{"compound": "triclinic C14H15N3S", "space_group": "P-1, #2", "method": "r2SCAN with spin–orbit coupling", "spin-splitting energy ΔE (VB) [meV]": 0.00, "spin-splitting parameter α of the valence band [eV Å]": 0.00, "spin-orbit-induced spin splitting in the conduction band [meV]": 0.00, "conduction-band spin-splitting constant α [eV Å]": 0.00}
{"compound": "rhombohedral FeLa2LiO6", "space_group": "R-3, #148", "system": "vanadium incorporated on the Fe sublattice, 1 in 4", "method": "EV93", "remark": "not the ground state", "net spin magnetization integrated over the cell [μ_B]": 8.994, "largest single-site spin moment (m_max) [μ_B]": 2.394}